First-principles data

r2SCAN meta-GGA predicts that TiGeAs (P4/nmm) has an atomic volume of 16.6 Å3/atom.
revPBE predicts that HfNbC2 (P4/mmm) has a ΔHf of -0.79 eV per atom.
r2SCAN+rVV10 predicts that TaSbO4 (Pna21) has a density ρ of 7.63 g/cm^3, an energy above the convex hull of competing phases of -40 meV/atom and a cohesive energy of 6.23 eV per atom. When it is measured, the density is 7.46 g/cm³ (stibiotantalite).
PBE+D3 predicts that a sheet of Sn2ZnO3 (P21/m) (2 layers) has a cleavage energy Ecl of 0.17 J/m^2.